First-principles data

Q: What does r2SCAN+rVV10 give for C28H26Cu2N6S4 (space group No. 2)?
A: The enthalpy of formation is -0.01 eV/atom.

Task: estimate the r2SCAN result for YAu2Sb (space group No. 139).
Answer: optical reflectivity R at 450 nm 56 %, optical reflectivity R at 550 nm 59 %, optical reflectivity R at 633 nm 62 % and optical reflectivity R at 650 nm 62 %

Q: What does r2SCAN give for SrLu2O4 (space group No. 227)?
A: The ε∞ is 3.60, the ionic dielectric constant ε_ion is 10.0, the RI is 1.90, the birefringence is 0.000, the reflectance in the transparent region below the gap is 0.096 and the electronic polarizability volume is 12.3 Å³ per formula unit.

Q: What does r2SCAN give for Hf2MoMn3 (space group No. 166) (remark: doubtful)?
A: The enthalpy of formation is -0.14 eV/atom.